{"formula": "Zn2TeSe", "sg": "P-4m2", "xc": "G0W0 with spin-orbit coupling", "theoretical electronic band gap [eV]": 2.06, "expt.": "ZnSe0.5Te0.5 (alloy, F-43m): band gap = 2.12 eV"}
{"formula": "orthorhombic Al2 O5 Zr1", "sg": "Cmcm", "xc": "sX-LDA", "theoretical electronic band gap [eV]": 6.32}
{"formula": "trigonal Fe2 Ge1 O9 Sr3", "sg": "P-3m1", "xc": "hybrid DFT (HSE06)", "theoretical electronic band gap [eV]": 0.00}
{"formula": "Ru2AlSi2", "sg": "I4/mmm", "xc": "DFT (r2SCAN)", "theoretical electronic band gap [eV]": 0.00}
{"formula": "Sr2NpO4", "sg": "Pbam", "xc": "hybrid DFT (HSE06)", "theoretical electronic band gap [eV]": 3.21}
{"formula": "Sc0.5La0.5VO4", "sg": "I41/amd", "case": "random solid solution", "xc": "hybrid DFT (HSE06)", "theoretical electronic band gap [eV]": 4.25}
{"formula": "triclinic Co1 Cs1 F4", "sg": "P-1", "xc": "hybrid DFT (HSE06)", "theoretical electronic band gap [eV]": 4.12}
{"formula": "triclinic Br8 K1 Pb2 Ti1", "sg": "P-1", "xc": "hybrid DFT (HSE06)", "theoretical electronic band gap [eV]": 2.51}
{"formula": "monoclinic K2 O6 Pt2 Zn1", "sg": "C2/m", "xc": "hybrid DFT (HSE06)", "theoretical electronic band gap [eV]": 3.68}
{"formula": "orthorhombic sodium peroxide", "sg": "Immm", "case": "(1 0 0) slab, 12.5 Å thick layer", "xc": "hybrid DFT (HSE06)", "theoretical electronic band gap [eV]": 2.99}
{"formula": "Rb3Pm2TmTe6", "sg": "C2/m", "xc": "r2SCAN+rVV10", "remark": "4f levels left out", "theoretical electronic band gap [eV]": 1.55}
{"formula": "Li2HgSiSe4", "sg": "Ama2", "xc": "PBEsol+D3(BJ)", "theoretical electronic band gap [eV]": 1.26}
{"formula": "triclinic Be2 Cu2 O5", "sg": "P1", "xc": "DFT (r2SCAN)", "theoretical electronic band gap [eV]": 0.10}
{"formula": "orthorhombic Au3 Pd13", "sg": "Amm2", "xc": "DFT (r2SCAN)", "theoretical electronic band gap [eV]": 0.00}
{"formula": "triclinic Fe5 Mo4 O30 Sr10 W1", "sg": "P-1", "xc": "hybrid DFT (HSE06)", "theoretical electronic band gap [eV]": 0.62}
{"formula": "BiCuHfS4", "sg": "Imma", "xc": "DFT (r2SCAN)", "theoretical electronic band gap [eV]": 0.63}
{"formula": "trigonal F6 Na2 U1", "sg": "P-3", "xc": "hybrid DFT (HSE06)", "theoretical electronic band gap [eV]": 3.71}
{"formula": "hexagonal Ga1 Hf1 Zn1", "sg": "P63/mmc", "xc": "DFT (r2SCAN)", "theoretical electronic band gap [eV]": 0.00}
{"formula": "orthorhombic Al2 Ga1 In1 P3 Sb1", "sg": "Ima2", "xc": "PBEsol+D3(BJ)", "theoretical electronic band gap [eV]": 0.54}
{"formula": "Hf3TeCl7", "sg": "Cm", "xc": "hybrid DFT (HSE06)", "theoretical electronic band gap [eV]": 1.00}
{"formula": "monoclinic Cu1 Li3 Na2 O4", "sg": "C2/m", "xc": "hybrid DFT (HSE06)", "theoretical electronic band gap [eV]": 2.58}
{"formula": "trigonal Ge1 Li1 P1", "sg": "P3m1", "xc": "WC", "theoretical electronic band gap [eV]": 0.38}
{"formula": "monoclinic Li3 Mg2 O6 Re1", "sg": "C2/m", "xc": "hybrid DFT (HSE06)", "theoretical electronic band gap [eV]": 1.71}
{"formula": "rhombohedral Al3 In1 S6", "sg": "R3", "xc": "DFT (LDA)", "theoretical electronic band gap [eV]": 2.11}
{"formula": "Ba3Te2Se", "sg": "P-3m1", "xc": "r2SCAN+rVV10", "theoretical electronic band gap [eV]": 1.93}
{"formula": "Ga4Al2N4SbP", "sg": "Cm", "case": "+3% biaxial strain in the (100) plane", "xc": "DFT-PBEsol", "theoretical electronic band gap [eV]": 0.00}
{"formula": "Mn3Ta2O8", "sg": "I41/a", "xc": "PBE0", "theoretical electronic band gap [eV]": 4.58}
{"formula": "rhombohedral Al1 In1 Sb2", "sg": "R3m", "case": "(11-20) slab, 6.7 Å thick layer", "xc": "HSE06@PBE", "theoretical electronic band gap [eV]": 0.66}
{"formula": "monoclinic Ba1 O4 Rb2 Zn2", "sg": "C2/m", "xc": "hybrid DFT (HSE06)", "theoretical electronic band gap [eV]": 3.27}
{"formula": "Cd4AsTe2I", "sg": "I-42m", "xc": "hybrid DFT (HSE06)", "theoretical electronic band gap [eV]": 1.51}
{"formula": "RbLu(SeO4)2", "sg": "P-3", "xc": "DFT (r2SCAN)", "theoretical electronic band gap [eV]": 4.77}
{"formula": "triclinic NaC3H10P2O7N·H2O", "sg": "P-1", "xc": "hybrid DFT (HSE06)", "theoretical electronic band gap [eV]": 6.67}